First-principles data

| Crystal | Symmetry | Theory | Result |
|---|---|---|---|
| monoclinic HfV3O8 | Cm | PBEsol | unit cell volume (Z = 2) 285.8 Å³ |
| Cs2K3NaH4Br2 | Amm2 | r²SCAN | cell volume (24 atoms) 782.1 Å³; volume per atom 32.59 Å³ |
| Mo2WAl | Imm2 | PET-MAD-S 1.6 (machine-learned potential) | conventional cell volume (Z = 2) 124.4 Å³ |
| tetragonal FeZn | P4/nmm | r²SCAN | unit cell volume (Z = 2) 51.24 Å³ |
| orthorhombic Mg6Pt | Cmcm | r²SCAN | volume of the conventional unit cell (28 atoms) 572.0 Å³ |
| orthorhombic FePt5 | Cmmm | EAM (force field) | cell volume V (Z = 2) 171.3 Å³ |
| monoclinic Pt2Pd2GeSi3 | Pm | LDA | conventional cell volume 118.2 Å³; number of formula units Z 1 |
| Ca6RuO8 | Fm-3m | r²SCAN | unit cell volume 838.8 Å³; number of formula units Z 4 |
| trigonal RbScHgBr6 | P312 | MACE-MPA-0 (machine-learned potential) | volume of the unit cell (9 atoms) 352.5 Å³ |
| Sc3Zn2Al4 | C2/m | r²SCAN | unit cell volume 321.8 Å³; number of formula units Z 2 |
| orthorhombic ScPt2Ni | Cmmm | HSE06 | unit cell volume 120.3 Å³; number of formula units Z 2 |
| TiWO5 | C2 | PET-OMat-S+D3(BJ) (machine-learned potential) | conventional cell volume (28 atoms) 319.2 Å³ |
| orthorhombic SrCu2Si2 | Fmmm | PET-OMAD-S (machine-learned potential) | unit-cell volume (20 atoms) 336.6 Å³; volume per atom 16.83 Å³ |
| FeRhPd | I4mm | r²SCAN | unit cell volume 83.88 Å³; number of formula units Z 2; volume per atom 13.98 Å³ |
| trigonal In3AlGa2Sb6 | P31m | PBEsol | unit cell volume 380.3 Å³; number of formula units Z 1 |
| rhombohedral ZnAl2HfO6 | R3 | r2SCAN+D3(BJ)-ATM | cell volume (hexagonal axes) 289.3 Å³; number of formula units Z 3; volume per atom 9.642 Å³ |
| orthorhombic Be3Ga2Si6O18 | C222 | r²SCAN | conventional cell volume 745.9 Å³; number of formula units Z 2 |
| monoclinic K3GaSe3 | P2_1/c | r2SCAN+rVV10 | volume of the conventional unit cell 849.2 Å³; number of formula units Z 4 |
| Rb2CdSnTe4 | I-42m | r²SCAN | unit cell volume (Z = 2) 598.1 Å³ |
| cubic ZrNbMn2 | Fm-3m | SevenNet-l3i5 (machine-learned potential) | unit cell volume 251.3 Å³; number of atoms in the cell 16 |
| triclinic C6H16N2O10Te2V2 | P-1 | r2SCAN+rVV10 | conventional cell volume (Z = 1) 373.5 Å³ |
| orthorhombic Ti2Ru2C3N | Cmmm | HSE12s | unit cell volume (Z = 2) 157.8 Å³ |
| Cd5SSe4 | I4/mmm | BEEF-vdW | unit cell volume 476.2 Å³; number of formula units Z 2; volume per atom 23.81 Å³ |
| B2 TlCl | - | PET-MAD-S 1.6 (machine-learned potential) | unit cell volume 56.60 Å³; number of formula units Z 1 |
| orthorhombic RbAuO2 | Cmcm | r²SCAN | unit-cell volume (Z = 4) 346.2 Å³ |
| tetragonal AgCrVSe4 | P4_122 | r2SCAN+rVV10 | unit cell volume 599.5 Å³; number of atoms in the cell 28 |
| tetragonal Al2TeSe4 | I4/m | r2SCAN+D3(BJ) | unit-cell volume (Z = 2) 358.7 Å³ |
| NaMoO2 | C2/c | r²SCAN | unit-cell volume (Z = 4) 171.5 Å³ |
| tetragonal NaCaCu2Sb2 | P4mm | r2SCAN+rVV10 | unit-cell volume (6 atoms) 132.0 Å³ |
| Cd2InTaO6 | R3 | r²SCAN | cell volume V (hexagonal axes) 376.7 Å³; number of formula units Z 3 |
| monoclinic Sc3CoSi3 | C2/m | r²SCAN | unit cell volume 465.4 Å³; number of atoms in the cell 28 |
| orthorhombic SbGaS2Te | Imm2 | r²SCAN | unit cell volume (20 atoms) 620.5 Å³ |